With r²SCAN, we obtain for eta-carbide Ni₃W₃C a cell volume of 1332 Å³ and a number of atoms in the cell of 112. Calculations on ZrY₂MgN₄ (space group #121) with PBE0 yield a cell volume V of 259.5 Å³ and a number of formula units Z of 2. With r²SCAN+U, we obtain for B-phase vanadium dioxide a conventional cell volume (24 atoms) of 273.1 Å³. Calculations on Cu2ZnSiO4 (space group P-3m1) with rigid-ion Morse (force field) yield a unit-cell volume of 86.61 Å³, a number of atoms in the cell of 8 and a volume per atom of 10.83 Å³. With GGA-PBEsol, we obtain for Zn₃HgCd₃S₇ (space group #160) a unit cell volume (hexagonal axes) of 941.8 Å³ and a number of formula units Z of 3. With r²SCAN+U, we obtain for Hf₂FeCaCs₂F₁₄ (space group #38) a cell volume of 643.2 Å³ and a number of atoms in the cell of 40. With r²SCAN, we obtain for CrSi3 (space group Fddd) a cell volume V (64 atoms) of 832.6 Å³. Calculations on NbSc₂LaS₆ (space group #14) with r²SCAN+rVV10 yield a volume of the unit cell of 1702 Å³, a number of atoms in the cell of 80 and a volume per atom of 21.27 Å³. Calculations on Rh₃ScB (space group #221) with r²SCAN+rVV10 yield a conventional cell volume (Z = 1) of 67.90 Å³. With vdW-DF2, we obtain for AlW (space group #227) a unit cell volume (Z = 8) of 256.2 Å³ and a volume per atom of 16.01 Å³. With GGA-PBE, we obtain for Hg3ZnTe4 (space group P-4m2) a conventional cell volume of 277.7 Å³ and a number of formula units Z of 1. Calculations on SnInAgS₄ (space group #74) with r²SCAN+rVV10 yield a unit cell volume of 625.5 Å³ and a number of atoms in the cell of 28. With r²SCAN, we obtain for NaZn4As3 (space group R-3m) a unit cell volume (hexagonal axes) of 484.3 Å³ and a number of formula units Z of 3. Calculations on Cu₃InO₂ (space group #166) with GGA-PBE yield a unit cell volume (hexagonal axes) of 299.7 Å³ and a number of atoms in the cell of 18. With GGA-PBE, we obtain for KSnAs (space group P63mc) a unit cell volume (6 atoms) of 197.9 Å³ and a volume per atom of 32.99 Å³. Calculations on rocksalt gallium phosphide with GGA-PBEsol yield a volume of the conventional unit cell (Z = 4) of 131.9 Å³. With r²SCAN+D3(BJ)+SOC, we obtain for LaNa₂SbTe₃S (space group #6) a unit-cell volume of 244.9 Å³ and a number of formula units Z of 1. Calculations on delta-WN (space group P-6m2) with PET-OMAD-S (machine-learned potential) yield a conventional cell volume of 20.21 Å³ and a number of atoms in the cell of 2. Calculations on TaCoTe₂ (space group #14) with r²SCAN+rVV10 yield a unit cell volume of 365.4 Å³ and a number of formula units Z of 4. Calculations on magnesium silicide (space group #225) with PBEsol+D3(BJ) yield a unit cell volume of 248.3 Å³ and a number of atoms in the cell of 12. Calculations on antimony telluride (space group #62) with PET-OMAD-S+D3(BJ) (machine-learned potential) yield a volume of the unit cell of 586.8 Å³ and a number of atoms in the cell of 20. With HSE, we obtain for Cd₃Cs₂Te₄ (space group #72) a volume of the unit cell (36 atoms) of 1437 Å³. Calculations on Zn₂SSe (space group #186) with GGA-PBE yield a unit cell volume of 174.9 Å³ and a number of formula units Z of 2. Calculations on strontium hexafluorosilicate (space group #148) with r²SCAN yield a conventional cell volume (hexagonal axes) of 324.4 Å³, a number of formula units Z of 3 and a volume per atom of 13.52 Å³. With GGA-PBEsol, we obtain for Mo₄Ti₃Nb₂ (space group #164) a volume of the unit cell (Z = 1) of 143.2 Å³ and a volume per atom of 15.91 Å³. Calculations on chromium dioxide (space group #87) with r²SCAN+rVV10 yield a unit cell volume of 275.0 Å³ and a number of formula units Z of 8. Calculations on inverse trirutile WCr₂O₆ (space group #136) with GGA-PBEsol (remark: not the ground state) yield a unit cell volume (Z = 2) of 183.2 Å³. With r²SCAN, we obtain for Ru₃WSi₂ (space group #123) a cell volume V of 78.50 Å³ and a number of atoms in the cell of 6. Calculations on In₈Rh₁₅La₁₆C (space group #44) with r²SCAN yield a volume of the conventional unit cell (80 atoms) of 1862 Å³ and a volume per atom of 23.27 Å³. With TM, we obtain for Ru2RhNiAl4 (space group P4mm) a unit cell volume (8 atoms) of 102.9 Å³. Calculations on hafnium silicate (space group #4) with MACE-MPA-0 (machine-learned potential) yield a unit cell volume of 125.3 Å³ and a number of atoms in the cell of 12. With PET-OMat-S (machine-learned potential), we obtain for ScCoNiGe2 (space group I-4m2) a cell volume V (10 atoms) of 149.7 Å³.